First-principles data

[MACE-MPA-0 (machine-learned potential)] LiBiHf2O6 (space group Fm-3m, no. 225): unit cell volume (40 atoms) = 551.3 Å³
[PET-OMAD-S (machine-learned potential)] Pd2CuSn (space group P4/mmm): cell volume = 60.20 Å³, number of atoms in the cell = 4, volume per atom = 15.05 Å³
[r²SCAN+rVV10] AcAuBi2 (space group I4/mmm, no. 139): unit cell volume (Z = 8) = 944.0 Å³, volume per atom = 29.50 Å³
[PET-MAD-S 1.6 (machine-learned potential)] In3ScAl2N6 (space group P31m, no. 157): unit cell volume = 162.2 Å³, number of formula units Z = 1
[HSEsol] LaYBi2 (space group P4/mmm, no. 123): unit cell volume = 132.1 Å³, number of formula units Z = 1
[r²SCAN+U] Cs2VF5 (space group P4/mmm, no. 123): unit cell volume = 174.6 Å³, number of formula units Z = 1
[DFT-PBEsol] zinc-blende ZnSe: unit cell volume (8 atoms) = 178.8 Å³
[MACE-MPA-0 (machine-learned potential)] Pt3Fe4 (space group I4/mmm, no. 139): unit cell volume (14 atoms) = 193.5 Å³
[r²SCAN+U] Bi6Fe2Ti3O18 (space group Cm, no. 8): unit-cell volume (Z = 2) = 762.7 Å³, volume per atom = 13.15 Å³
[DFT-PBE] Ni-diopside (CaNiSi2O6): volume of the conventional unit cell (40 atoms) = 451.2 Å³
[DFT-r2SCAN] GaRuO4 (space group Cmmm, no. 65): unit-cell volume = 125.0 Å³, number of formula units Z = 2
[PET-MAD-S 1.6 (machine-learned potential)] beta-TaNO (space group P21/c, no. 14): unit cell volume (Z = 4) = 128.3 Å³, volume per atom = 10.69 Å³
[MACE-MPA-0 (machine-learned potential)] Cs2ZrBr3I3 (space group R3m, no. 160): volume of the conventional unit cell (hexagonal axes, 27 atoms) = 1208 Å³
[DFT-r2SCAN] ZrCu2SiGe (space group Cmcm, no. 63): unit-cell volume = 296.4 Å³, number of formula units Z = 4, volume per atom = 14.82 Å³
[r²SCAN+D3(BJ)-ATM] SrTiF6 (space group R-3m): cell volume (hexagonal axes) = 307.2 Å³, number of atoms in the cell = 24
[DFT-PBEsol] Pt2B (space group Pnnm, no. 58): volume of the conventional unit cell (Z = 2) = 77.26 Å³